First-principles data

| Crystal | Symmetry | System | Functional | Remark | Result |
|---|---|---|---|---|---|
| tetragonal lead titanate (100)/half-Heusler niobium iron antimonide (110) heterointerface | - | - | r²SCAN+rVV10 with HSE06 band edges | - | barrier height for holes going from the film to the substrate -1.86 eV; barrier height for electrons going from the substrate to the film -0.259 eV |
| Tl3Dy3PaS8 | R-3m, #166 | - | r²SCAN+rVV10 | - | average electron effective mass 1.50 mₑ |
| La5Al2Bi | I4/mcm, #140 | - | r²SCAN | - | average Bader volume of La 29.5 Å³; average Bader volume of Al 33.9 Å³; average Bader volume of Bi 43.6 Å³ |
| Y3Sc3IrTe2 | P-62m, #189 | - | r²SCAN | - | dNN(Sc–Ir) 2.72 angstrom; dNN(Y–Ir) 3.11 angstrom; dNN(Sc–Te) 3.15 angstrom |
| Cu2TeS | P-4m2, #115 | - | r²SCAN | - | reflectivity (450 nm) 14 %; reflectivity (550 nm) 72 %; reflectivity (633 nm) 82 %; reflectivity (650 nm) 82 % |
| MgMnSe2 | P-4m2, #115 | (111)-oriented surface | r²SCAN | - | specific surface energy 0.71 J/m² |
| AgIn5 | P-62m, #189 | - | PBEsol | - | ρλ figure of merit for c-axis transport 9.042 10⁻¹⁶ Ω m² |
| farringtonite-type Co3(PO4)2 | P21/c | (011) surface, ending in O (out of PO) over Co, O, P (out of PO) and O, from the bulk band edges | r²SCAN+U | - | conduction band minimum below the vacuum level 3.63 eV |
| SrPbTeO6 | P312, #149 | under +1.5% shear between [0001] and [11-20] | r²SCAN | without LO-TO splitting | ω_max(Γ) 675 1/cm |
| Sc5Rh6Sn | Immm, #71 | - | r²SCAN | - | Sc 3d partial density of states at the Fermi level per eV per Sc atom 0.26; Rh 4d partial density of states at the Fermi level per eV per Rh atom 0.44; Sn 5s partial density of states at the Fermi level per eV per Sn atom 0.027; Sn 5p partial density of states at the Fermi level per eV per Sn atom 0.42 |
| TaNi4P2 | P42/mnm, #136 | (310)-oriented surface, ISPIN = 1 | r²SCAN | - | E_vac − EF 4.89 eV |
| Sc11Nb3O24 | P1, #1 | - | r²SCAN | - | G-modulus 77.5 GPa; tensile modulus 204 GPa; Poisson's ratio (μ) 0.31; crystal density 4.47 g/cm3; modulus of hydrostatic compression 182 GPa; universal anisotropy factor AU 0.87 |
| Ca26CuF54 | Immm, #71 | - | r²SCAN | the magnetic order is undecided | highest magnetic moment on any atom 0.79 μB; magnetisation μ0M 0.01 T |
| YPd4In6 | I-42m, #121 | - | r²SCAN | - | average Bader charge of Y 1.71 e; average Bader charge of Pd -0.91 e; average Bader charge of In 0.32 e |
| Mo4W5 | P-3m1, #164 | under +4.5% shear between [1-100] and [0001] | EAM (force field) | - | lowest zone-centre optic mode frequency (negative when imaginary) 112.2 1/cm |
| RbUSe2F | P21/m, #11 | - | r²SCAN+rVV10 | - | average Bader charge of Rb 0.85 e; average Bader charge of U 2.15 e; average Bader charge of Se -1.13 e; average Bader charge of F -0.75 e |
| Ta5Mo | P-3m1, #164 | - | HSE03 | - | elastic constant C33 308.8 GPa; elastic constant C44 86.42 GPa; Voigt-Reuss-Hill Poisson ratio ν_VRH 0.347; isotropic aggregate VP 4.452 km/s; transverse acoustic velocity vT in polycrystalline form 2.155 km/s; θD from elastic constants 277.1 K |
| Ca2Ni3ZnSi4 | P-4m2, #115 | neutral V_Si (site 2 of 3), calculated in a cell of 30 atoms | HSE06 | - | density of states within about 0.4 eV of the Fermi energy 0.358 states/eV per atom |
| Mg2CdTe3 | Cc, #9 | - | r²SCAN+rVV10 | - | crystal density 4.46 g/cm3; energy above the lowest-energy combination of other phases 2 meV per atom; crystal binding energy relative to isolated atoms 2.94 eV atom⁻¹ |
| Cu2ZnSiSe4 | Pmn21 | holes | r²SCAN with spin–orbit coupling | The undoped crystal's own electrons and holes change the coefficient by 10 μV/K or more up to 10¹⁸ per cm³ at 900 K, and the second set's often at heavier doping and lower temperature too. Those values hang on the gap, and on giving electrons and holes the same relaxation time. r2SCAN usually makes a gap too narrow. HSE06 gives these bands a gap of 1.64 eV | maximum S²σ/τ at 300 K 6.0 ×10¹⁰ W/(m K² s); maximum S²σ/τ at 600 K 22 ×10¹⁰ W/(m K² s); maximum S²σ/τ at 900 K 38 ×10¹⁰ W/(m K² s) |
| Ba2TeS | R3m, #160 | - | r²SCAN+rVV10 | - | E_above_hull 93 meV per atom; crystal binding energy relative to isolated atoms 4.70 eV atom⁻¹; crystal density 4.80 g/cm3; formation energy with SOC -2.186 eV atom⁻¹ |
| V5CoIr4 | P4/mmm, #123 | - | r²SCAN | - | magnetisation μ0M 0.16 T; spin polarization at the Fermi level 14 % |
| Pd6Zn2B | - | (111)-oriented film, ~9 Å thick, indexed on the ordered crystal's axes | rVV10 | - | E_vac − EF 5.04 eV |
| CsKNa2Te2 | P4mm, #99 | - | r²SCAN+rVV10 shifted to the HSE06 gap | - | refractive index for 589 nm light polarised normal to the c axis 2.18; refractive index at 589 nm for light polarized along c 2.20 |
| Ag2HgSnSe2Te2 | Fmm2, #42 | Cd_Hg, substituted fraction x = 1/4 | HSE06 | - | substitution energy E_sub -0.74 eV |
| GdGa3 | P63/mmc, #194 | (0001)-oriented surface | r²SCAN | - | E_vac − EF 3.74 eV |
| Sc2Rh5InB2 | P4/mbm, #127 | - | r²SCAN | - | electronic density of states at the Fermi level N(EF) 0.25 per eV per atom |
| a-Fe74B8P18 | - | - | r²SCAN | a learned potential made the glass | harmonic specific heat at 100 K 0.245 J/(g K); harmonic specific heat at 150 K 0.345 J/(g K); harmonic specific heat at 200 K 0.404 J/(g K); harmonic specific heat at 250 K 0.439 J/(g K); harmonic specific heat at 300 K 0.461 J/(g K); harmonic specific heat at 400 K 0.485 J/(g K) |
| Ag2SiS3 | Cc | - | PBEsol | - | average electron effective mass 0.19 mₑ |
| TiPt2Ga | P63/mmc, #194 | - | PET-MAD-S 1.6 (machine-learned potential) | - | VRH shear modulus G 51.43 GPa; isotropic Young's modulus in the Voigt–Reuss–Hill (VRH) scheme 140.8 GPa; elastic constant C11 291.9 GPa; elastic constant C12 138.3 GPa; elastic constant C13 119.7 GPa; elastic constant C33 275.5 GPa |
| NaRhS2 | P-3m1, #164 | uniaxially strained by +2% along [11-20] | PBEsol | - | lowest zone-centre optic mode frequency (negative when imaginary) 121.3 1/cm |
| NiAl2S4 | R-3m, #166 | - | r²SCAN+rVV10 | - | E_above_hull 14 meV per atom; crystal binding energy relative to isolated atoms 4.56 eV atom⁻¹; crystal density 2.96 g/cm3 |